crystal & symmetry & case & functional & remark & result \\
\hline
h-boron nitride & No. 194 & Mg_B–V_B & HSE06 hybrid DFT & Mg_B–v_B(0) can rearrange into a lower defect; Mg_B–v_B(0) has rearranged away from the named sites; Mg_B–v_B can rearrange into a lower defect; v_B can rearrange into a lower defect & binding energy (positive if they attract) (between neutral defects) 3.37 eV \\
4H-carborundum & - & Cl_C–O_i & HSE06 hybrid DFT & - & binding energy (positive if they attract) (Fermi level at the valence band's top) -0.10 eV; binding energy (positive if they attract) (Fermi level at mid-gap) 2.30 eV; binding energy (positive if they attract) (Fermi level at the conduction band's bottom) 1.51 eV; binding energy (positive if they attract) (between neutral defects) 3.04 eV \\
ordered Hf0.5Zr0.5O2 & No. 7 & F_O–Y_Hf, ordered alloy structure & HSE06 hybrid DFT & - & binding energy (positive if they attract) (Fermi level at mid-gap) 0.38 eV; binding energy (positive if they attract) (between neutral defects) 5.04 eV \\
zinc-blende SiGe & F-43m & vacancy of Si next to a vacancy of Si, an ordered alloy & r2SCAN meta-GGA & v_Si–v_Si(-2) can rearrange into a lower defect; v_Si–v_Si can rearrange into a lower defect & binding energy (positive if they attract) (v_Si(-1) + v_Si(-1) → v_Si–v_Si(-2)) 0.34 eV \\
cubic scandium sesquioxide & - & Si_Sc–Si_Sc & HSE06 hybrid DFT & - & binding energy (positive if they attract) (Fermi level at mid-gap) 0.22 eV; binding energy (positive if they attract) (between neutral defects) 1.13 eV \\
alpha-quartz silicon(IV) oxide & - & As_Si–F_O & PBE0 & - & binding energy (positive if they attract) (As_Si(+1) + F_O(+1) → As_Si–F_O(+2)) -1.06 eV; binding energy (positive if they attract) (As_Si(-1) + F_O(+1) → As_Si–F_O(0)) 4.15 eV; binding energy (positive if they attract) (As_Si(-1) + F_O(-1) → As_Si–F_O(-2)) 0.58 eV \\
B4 zinc monoxide & - & F_O–Na_Zn & HSE06 hybrid DFT & a level of Na_Zn may be missing & binding energy (positive if they attract) (Fermi level at the valence band's top) 0.95 eV; binding energy (positive if they attract) (Fermi level at mid-gap) 0.95 eV; binding energy (positive if they attract) (Fermi level at the conduction band's bottom) 0.95 eV; binding energy (positive if they attract) (between neutral defects) 3.48 eV \\
fluorite calcium difluoride & - & Y_Ca–H_i & r2SCAN meta-GGA & - & binding energy (positive if they attract) (Y_Ca(+1) + H_i(-1) → Y_Ca–H_i(0)) 0.73 eV \\
monoclinic zirconium(IV) oxide & No. 14 & La_Zr–F_i & HSE06 hybrid DFT & La_Zr–F_i(+1) can rearrange into a lower defect; the host may rearrange around La_Zr–F_i(+1); a lower state of La_Zr–F_i(+1) may be missing; the host may rearrange around La_Zr(+2); F_i(+1) can rearrange into a lower defect; F_i can rearrange into a lower defect & binding energy (positive if they attract) (Fermi level at the host's own trapped hole's level) 2.10 eV \\
wurtzite gallium mononitride & - & Ge_Ga–Ge_Ga & HSE06 hybrid DFT & - & binding energy (positive if they attract) (Fermi level at the valence band's top) -0.51 eV; binding energy (positive if they attract) (Fermi level at mid-gap) -0.51 eV; binding energy (positive if they attract) (Fermi level at the conduction band's bottom) -0.51 eV; binding energy (positive if they attract) (between neutral defects) -0.51 eV \\
diamond cubic Si & Fd-3m & Bi on Si's site next to Te on Si's site & r2SCAN meta-GGA & - & binding energy (positive if they attract) (Bi_Si(+1) + Te_Si(+2) → Bi_Si–Te_Si(+3)) -0.79 eV; binding energy (positive if they attract) (Bi_Si(+1) + Te_Si(0) → Bi_Si–Te_Si(+1)) 0.48 eV \\
alpha-aluminum(III) oxide & No. 167 & Hf_Al–La_Al & r2SCAN meta-GGA & some electrons of Hf_Al–La_Al(-2) may be the host's own; the host may rearrange around Hf_Al–La_Al(-2); some electrons of Hf_Al(-2) may be the host's own & binding energy (positive if they attract) (Hf_Al(-2) + La_Al(0) → Hf_Al–La_Al(-2)) 0.85 eV \\
C & Fd-3m & Al on C's site next to interstitial C & r2SCAN meta-GGA & the host may rearrange around Al_C–C_i(-3) & binding energy (positive if they attract) (Al_C(-1) + C_i(-2) → Al_C–C_i(-3)) 2.15 eV \\
rhombohedral lanthanum aluminium oxide & No. 167 & N_O–V_O & HSE06 hybrid DFT & - & binding energy (positive if they attract) (N_O(+1) + v_O(+2) → N_O–v_O(+3)) 0.37 eV; binding energy (positive if they attract) (N_O(0) + v_O(+2) → N_O–v_O(+2)) 0.39 eV; binding energy (positive if they attract) (N_O(-1) + v_O(+2) → N_O–v_O(+1)) 0.58 eV; binding energy (positive if they attract) (N_O(-1) + v_O(+1) → N_O–v_O(0)) 0.36 eV; binding energy (positive if they attract) (N_O(-1) + v_O(0) → N_O–v_O(-1)) 0.18 eV \\
InGaZnO4 (indium gallium zinc oxide) & No. 10 & V_O–H_i, ordered alloy structure & PBE0 & v_O–H_i(+3) may not be converged & binding energy (positive if they attract) (v_O(+2) + H_i(+1) → v_O–H_i(+3)) -0.32 eV \\
MgO (magnesium monoxide) & No. 225 & Ga_Mg–Li_Mg & r2SCAN meta-GGA & - & binding energy (positive if they attract) (Ga_Mg(+1) + Li_Mg(-1) → Ga_Mg–Li_Mg(0)) 0.47 eV; binding energy (positive if they attract) (Ga_Mg(-1) + Li_Mg(-1) → Ga_Mg–Li_Mg(-2)) -0.37 eV \\
rutile titanium(IV) oxide & No. 136 & Al_Ti–Mg_Ti & HSE06 hybrid DFT & sensitive to the host's soft mode & binding energy (positive if they attract) (Al_Ti(0) + Mg_Ti(0) → Al_Ti–Mg_Ti(0)) 0.71 eV; binding energy (positive if they attract) (Al_Ti(-1) + Mg_Ti(-2) → Al_Ti–Mg_Ti(-3)) 0.11 eV \\
m-hafnium(IV) oxide & - & Si_Hf–O_i & HSE06 hybrid DFT & - & binding energy (positive if they attract) (Si_Hf(0) + O_i(+2) → Si_Hf–O_i(+2)) 0.85 eV; binding energy (positive if they attract) (Si_Hf(0) + O_i(+1) → Si_Hf–O_i(+1)) 1.20 eV; binding energy (positive if they attract) (Si_Hf(0) + O_i(0) → Si_Hf–O_i(0)) 0.96 eV; binding energy (positive if they attract) (Si_Hf(0) + O_i(-2) → Si_Hf–O_i(-2)) 0.96 eV \\
zinc-blende gallium monoarsenide & - & Cu_Ga–Li_i & r2SCAN meta-GGA & - & binding energy (positive if they attract) (Cu_Ga(-1) + Li_i(+1) → Cu_Ga–Li_i(0)) 0.55 eV; binding energy (positive if they attract) (Cu_Ga(-2) + Li_i(+1) → Cu_Ga–Li_i(-1)) 0.84 eV \\
A-lanthanum sesquioxide & - & Sr_La–V_La & HSE06 hybrid DFT & Sr_La–v_La(+1) can rearrange into a lower defect; the host may rearrange around Sr_La–v_La(+1); a lower state of Sr_La–v_La(+1) may be missing; the host may rearrange around Sr_La(+1); the host may rearrange around v_La(0) & binding energy (positive if they attract) (Sr_La(+1) + v_La(0) → Sr_La–v_La(+1)) 1.52 eV \\
ZB indium monophosphide & - & C_P–V_In & HSE06 hybrid DFT & C_P–v_In(0) can rearrange into a lower defect; C_P–v_In can rearrange into a lower defect; v_In(0) can rearrange into a lower defect; the host may rearrange around v_In(0); v_In can rearrange into a lower defect & binding energy (positive if they attract) (C_P(-1) + v_In(0) + h⁺ → C_P–v_In(0)) 1.88 eV \\
Si2N2O & Cmc21 & Al on Si's site next to O on N's site & HSE06 hybrid DFT & the host may rearrange around Al_Si–O_N(-2); some electrons of O_N(-3) may be the host's own & binding energy (positive if they attract) (Fermi level at the conduction band's bottom) -1.13 eV \\
cubic gallium(III) antimonide & - & Be_Ga–V_Sb & HSE06 hybrid DFT & the host may rearrange around Be_Ga–v_Sb(-2); v_Sb(-1) can rearrange into a lower defect; v_Sb can rearrange into a lower defect & binding energy (positive if they attract) (Be_Ga(-1) + v_Sb(-1) → Be_Ga–v_Sb(-2)) 0.08 eV \\
w-aluminium nitride & - & O_N–N_i & HSE06 hybrid DFT & O_N–N_i(+3) is lower with its parts further apart; the host may rearrange around O_N–N_i(+3) & binding energy (positive if they attract) (Fermi level at the valence band's top) -1.68 eV \\
zinc-blende gallium monophosphide & No. 216 & O_P–S_P & r2SCAN meta-GGA & - & binding energy (positive if they attract) (O_P(+1) + S_P(+1) → O_P–S_P(+2)) -0.19 eV \\
wurtzite beryllium monoxide & No. 186 & F_O–Li_Be & PBE0 & - & binding energy (positive if they attract) (F_O(+1) + Li_Be(0) → F_O–Li_Be(+1)) 0.58 eV; binding energy (positive if they attract) (F_O(+1) + Li_Be(-1) → F_O–Li_Be(0)) 1.24 eV; binding energy (positive if they attract) (F_O(-1) + Li_Be(-1) → F_O–Li_Be(-2)) -0.25 eV \\
ZnTe & F-43m & N on Te's site next to a vacancy of Te & HSE06 hybrid DFT & N_Te–v_Te can rearrange into a lower defect; v_Te can rearrange into a lower defect & binding energy (positive if they attract) (N_Te(-1) + v_Te(+2) → N_Te–v_Te(+1)) 0.82 eV \\
ZrSiO4 & I41/amd & La on Zr's site next to a vacancy of O & HSE06 hybrid DFT & - & binding energy (positive if they attract) (Fermi level at the valence band's top) 0.69 eV; binding energy (positive if they attract) (Fermi level at mid-gap) 1.18 eV; binding energy (positive if they attract) (Fermi level at the host's own trapped electron's level) -0.21 eV; binding energy (positive if they attract) (between neutral defects) 3.48 eV \\
cubic yttrium sesquioxide & No. 206 & Al_Y–H_i & HSE06 hybrid DFT & - & binding energy (positive if they attract) (Fermi level at mid-gap) 0.60 eV \\
β-Ga2O3 & C2/m & S on O's site next to interstitial Ga & r2SCAN meta-GGA & - & binding energy (positive if they attract) (S_O(0) + Ga_i(+1) → S_O–Ga_i(+1)) 0.20 eV \\
HfSiO4 (hafnium(IV) silicate) & No. 141 & Si_Hf–H_i & HSE06 hybrid DFT & some electrons of Si_Hf–H_i(-3) may be the host's own & binding energy (positive if they attract) (Fermi level at the conduction band's bottom) -0.16 eV \\
β-trisilicon tetranitride & No. 176 & B_Si–P_Si & r2SCAN meta-GGA & some electrons of B_Si–P_Si(-4) may be the host's own; B_Si–P_Si(-4) may not be converged; some electrons of P_Si(-3) may be the host's own & binding energy (positive if they attract) (B_Si(-1) + P_Si(-3) → B_Si–P_Si(-4)) -1.39 eV \\